Calculated properties

Q: What does PET-OMATPES (a learned potential that was trained on r2SCAN), at its own relaxed structure and not DFT's give for tetragonal cesium superoxide (I4/mmm, No. 139)?
A: The E_f is -0.94 eV atom⁻¹.
When it is measured, the formation enthalpy is -70.5 kcal/mol (298 K).

Task: estimate the DFT-r2SCAN result for Sc3AsS2 (Immm, No. 71).
Answer: E_f -1.95 eV atom⁻¹

Task: estimate the DFT-HSE06 result for Cs4Ge4O6SeS3 (R3m).
Answer: E_f -1.47 eV atom⁻¹

Task: estimate the DFT-HSE06 result for Sc2InAlN4 (Pm, No. 6).
Answer: E_f -1.22 eV atom⁻¹

Task: estimate the optB88-vdW result for CaLaZn2As2 (P-3m1, No. 164).
Answer: E_f -0.80 eV atom⁻¹

Task: estimate the HSE06+D3(BJ) result for Ta2MoVS8 (Pmm2, No. 25).
Answer: E_f -1.20 eV atom⁻¹

Task: estimate the DFT (LDA) result for Mn5Au (Cmmm, No. 65) (remark: doubtful: it includes the strain energy of another functional's geometry).
Answer: E_f 0.61 eV atom⁻¹

Q: What does SCAN give for Y2Fe2CSi2 (C2/m, No. 12) (remark: doubtful: it includes the strain energy of another functional's geometry)?
A: The E_f is -0.65 eV atom⁻¹.

Task: estimate the DFT-r2SCAN result for Nb3CoC3 (P4/mmm, No. 123).
Answer: E_f -0.53 eV atom⁻¹

Task: estimate the DFT-HSE06 result for MgAu2SnS4 (I-42m, No. 121) (remark: doubtful: it includes the strain energy of another functional's geometry).
Answer: E_f -0.45 eV atom⁻¹

Task: estimate the PET-MAD-S 1.6+D3(BJ) (machine-learned potential) result for MgHg6Te7 (R3m, No. 160).
Answer: E_f -0.31 eV atom⁻¹

Task: estimate the DFT-r2SCAN result for Cd2B9N9 (P-6, No. 174).
Answer: E_f -1.23 eV atom⁻¹

Task: estimate the r2SCAN+rVV10 result for Y2FeC2 (C2/m, No. 12).
Answer: E_f -0.36 eV atom⁻¹

Task: estimate the DFT (LDA) result for La2Rh4NiAs3 (P-4m2, No. 115) (remark: doubtful: it includes the strain energy of another functional's geometry).
Answer: E_f -0.87 eV atom⁻¹

Q: What does DFT-r2SCAN give for Ba2Mg2SiGe (Pmc21, No. 26)?
A: The E_f is -0.51 eV atom⁻¹.

Q: What does r2SCAN+rVV10 give for OsTe2Cl12 (P-1, No. 2)?
A: The E_f is -0.76 eV atom⁻¹.